formula	space group	method	result
Re3MoO12	P4/mmm	DFT (r2SCAN)	cell volume V (16 atoms) 212.0 Å³
Ti2SSe2Te	P3m1	rVV10	cell volume V 139.2 Å³; number of formula units Z 1
NaLi3Cl4	Pm-3m	DFT (PBE)	cell volume V 151.3 Å³; number of formula units Z 1
Ta3W2Mo	Cmmm	PET-OMat-S (machine-learned potential)	cell volume V 408.0 Å³; number of atoms in the cell 24; volume per atom 17.00 Å³
Cs2NaInBr6	Fm-3m	DFT (PBEsol)	cell volume V (40 atoms) 1359 Å³; volume per atom 33.96 Å³
WSb2	I4/mcm	rev-vdW-DF2	cell volume V 262.9 Å³; number of formula units Z 4
SrMoO4 (strontium molybdate(VI))	P2_1/m	PET-OMAD-S (machine-learned potential)	cell volume V 182.0 Å³; number of atoms in the cell 12
ordered SnS0.6Se1.4	P3m1	DFT (LDA)	cell volume V (15 atoms) 356.7 Å³
CdHgBr2I2	P-4m2	PBE+D3(BJ)	cell volume V 219.9 Å³; number of formula units Z 1
MoNi4	I4/m	MACE-MPA-0 (machine-learned potential)	cell volume V (10 atoms) 117.7 Å³; volume per atom 11.77 Å³
RbSnH	P2_1/m	DFT (PBEsol)	cell volume V (6 atoms) 175.1 Å³
AlB2-type vanadium diboride	-	PET-OMat-S (machine-learned potential)	cell volume V 23.59 Å³; number of formula units Z 1; volume per atom 7.862 Å³